r²SCAN+U predicts that rhombohedral Bi$_2$NiTiO$_6$ in R3 has a hull distance of 27 meV/atom, a D$_{calc}$ of 8.26 g/cm³ and a formation enthalpy with spin-orbit coupling of -1.824 eV/atom.
r²SCAN predicts that tetragonal KNaNdTaO$_5$ in P4/nmm has a high-frequency dielectric constant of 3.27, an ionic contribution to the dielectric constant of 8.98, a refractive index n of 1.81, a birefringence Δn of 0.053, a below-gap reflectance of 0.083 and an electronic polarizability of 14.0 Å³ per formula unit.
a dielectric-dependent hybrid with spin–orbit coupling gives KTaO3/Sr0.5Pb0.5SnO3 on KTaO3(001) (remark: this method failed a lab check: barrier for electrons) a barrier height for electrons going from KTaO$_3$ to Sr$_{0.5}$Pb$_{0.5}$SnO$_3$ of 0.337 eV.
r²SCAN+U shifted to the HSE06 gap predicts that monoclinic Li$_3$Al$_2$VO$_6$ in C2/m has a refractive index extrapolated to infinite wavelength of 1.78, a high-frequency dielectric constant of 3.18, an index of refraction at 589 nm of 1.80, a Δn(λ → ∞) of 0.080, a Δn at 589 nm of 0.086 and an Abbe no. of 53.
r²SCAN gives cubic Sr$_6$GeO$_8$ in Fm$\bar{3}$m a lowest zone-center optical phonon frequency (negative if imaginary) of 74.17 cm⁻¹, a mean phonon thermal conductivity κ$_{ph}$ at a temperature of 300 K of 4.644 W m-1 K-1 and an isotopically pure lattice thermal conductivity κ$_{pure}$ at room temperature, averaged over x, y and z of 4.656 W m-1 K-1.
r²SCAN predicts that Ba3FeO5 in Pnma has a formation energy per atom of -2.51 eV/atom.
r²SCAN predicts that hexagonal LiMgTl in P6$_3$/mmc has a zz component of the Li electric-field-gradient tensor in its principal axis system of 0.03 ×10²¹ V/m², a zz component of the Mg electric-field-gradient tensor in its principal axis system of -0.40 ×10²¹ V/m², an EFG asymmetry (Mg) of 0.00, a Mg NQCC (absolute value) of 1.92 MHz, a highest Mg NQR frequency of 0.577 MHz and a zz component of the Tl electric-field-gradient tensor in its principal axis system of 19.8 ×10²¹ V/m².
rev-vdW-DF2 predicts that Ga2PbBr6 in R3 has a formation energy per atom of -1.03 eV/atom.
r²SCAN predicts that interstitial H in Sc5Zr3N8 in R-3m has an E$_b$ of one added H atom of -1.54 eV, an effective volume of one added hydrogen atom of 2.9 Å^3 and a difference in total cell magnetic moment (with minus without one interstitial H atom) of 0.00 Bohr magnetons.
r²SCAN gives FeCo2Al4 in I4/mmm a real part of the dielectric function at 633 nm of -5.4 and an imaginary relative permittivity (2nk) at 633 nm of 16.
r²SCAN gives Sc4GaC2As in P-6m2 a density of states at the Fermi level of 0.25 per eV per atom.
r²SCAN gives rhombohedral Zr$_2$V$_3$Fe in R$\bar{3}$m a volume-normalized absorption cross section of a small nanosphere in water (400–700 nm) of 12 μm²/μm³ and a volume-normalized absorption cross section of a small nanosphere in water (700–1350 nm) of 3.2 μm²/μm³.
HSE predicts that trigonal PdAuIn$_2$ in P$\bar{3}$m1 (ε$_{biax}$ = -1.5% in the (0001) plane) has a lowest zone-center optical phonon frequency (negative if imaginary) of 92.86 cm⁻¹.
Meep, on r²SCAN+U with the gap of HSE06 gives Ti6VO12 in P1 a wire-grid polarisation extinction ratio for 248 nm light of 15.0 dB and a WGP transmittance at 248 nm of 58 %.
r²SCAN gives Y2CuZn in Fm-3m a real part of the dielectric function at 633 nm of -1.0 and an imaginary relative permittivity (2nk) at 633 nm of 12.
r²SCAN+rVV10 predicts that InGaSb$_2$(112) [P$\bar{4}$m2] [zincblende (110)] on a Th$_2$N$_2$Te(103) [I4/mmm] substrate has a work of separation (WoS) of 0.782 J/m2, a shortest interatomic distance across the interface of 1.99 angstrom and an interface dipole potential step ΔV of 1.16 eV.
r²SCAN gives Mn2BiTe in P-6m2 an average volume per atom of 24.6 Å3/atom.
optB86b-vdW predicts that orthorhombic Ga$_2$InNSb$_2$ in Imm2 has an average DOS within approximately ±0.2 eV of the Fermi level of 0.094 states/eV per atom.
r²SCAN gives orthorhombic AgAu$_4$Zn$_8$ in Pmm2 a N(E$_F$) with SOC of 0.25 per eV per atom.
r²SCAN gives rhombohedral Y$_2$InC in R$\bar{3}$m an incompressibility of 72 GPa.
MACE-MPA-0 (machine-learned potential) gives trigonal Si$_3$GeSn$_2$ in P3m1 (remark: without LO-TO splitting) a highest phonon wavenumber at q = 0 (without LO–TO splitting) of 378 cm⁻¹.
r²SCAN+rVV10 predicts that orthorhombic GdTeBr in Pmmn has an in-plane electron effective mass of 2.5 mₑ, an n-type DOS effective mass of 4.3 mₑ, a N$_c$ at room temperature of 2.2e+20 cm⁻³, an energy offset of the next same-spin conduction band of 0.00 eV, a m$_h$* of 0.61 mₑ and an in-plane hole mass of 0.41 mₑ.
r²SCAN predicts that tetragonal ZrRh$_4$Zn$_2$Sn in P4/mmm has an imaginary part of the interband dielectric function at 0.5 eV of 40, an imaginary part of the interband dielectric function at 0.75 eV of 33, an imaginary part of the interband dielectric function at 1 eV of 25, an imaginary part of the interband dielectric function at 1.25 eV of 27, an imaginary part of the interband dielectric function at 1.5 eV of 22 and an imaginary part of the interband dielectric function at 2 eV of 25.
r²SCAN gives the (100) surface of SrLaNiRuO6 in Pc (remark: may be polar) a γ$_{surf}$ of 1.38 J/m2.
r²SCAN gives tetragonal Cu$_5$AuGa$_2$ in I4/mmm a Cu–Au nearest-neighbor distance of 2.63 angstrom, a NN Cu–Cu separation of 2.63 angstrom and a Cu–Ga nearest-neighbor distance of 2.63 angstrom.
r²SCAN+rVV10 predicts that Bi3Se4Br in C2/m has a 46 component of the elastic stiffness tensor in Voigt notation of -0.7 GPa.
r²SCAN gives Ti2PdPt in P4/mmm an elastic shear modulus of 78.4 GPa, a Young modulus of 206 GPa, a Poisson coefficient of 0.32, a D$_{calc}$ of 10.7 g/cm³, a bulk modulus (K) of 187 GPa and an A$_U$ of 0.93.
r²SCAN+rVV10 predicts that NiB(010) [Cmcm] on a Ba$_5$Nb$_4$O$_{15}$(0001) [P$\bar{3}$m1] substrate (remark: this method failed a lab check: work of separation) has a work of separation (WoS) of 0.490 J/m2.
r²SCAN gives hexagonal RbY$_2$InS$_4$ in P$\bar{6}$m2 (+2% biaxial (11$\bar{2}$0) strain at constant perpendicular cell length) a lowest zone-center optical phonon frequency (negative if imaginary) of 27.25 cm⁻¹, a mean electronic dielectric constant ε$_∞$ of 5.516 and an isotropically averaged refractive index n(λ → ∞) of 2.349.
r²SCAN+rVV10 gives Ba4Sb2F in I4/mmm a Ba–F nearest-neighbor distance of 2.61 angstrom and a Ba–Sb nearest-neighbor distance of 3.45 angstrom.
r²SCAN gives rhombohedral WSi$_4$C$_5$ in R3m an average DOS within approximately ±0.2 eV of the Fermi level of 0.166 states/eV per atom.
r²SCAN+rVV10 predicts that 119Sn Mössbauer spectroscopy of rhombohedral La$_8$SnSb$_3$Te$_4$ in R$\bar{3}$m has an isomer shift (IS) at the Sn site relative to CaSnO$_3$ or SnO$_2$ of 1.96 mm/s, a quadrupole splitting ΔE$_Q$ of Sn of -0.10 mm/s, a zz component of the Sn electric-field-gradient tensor in its principal axis system of 1.19 ×10²¹ V/m² and an EFG asymmetry (Sn) of 0.00.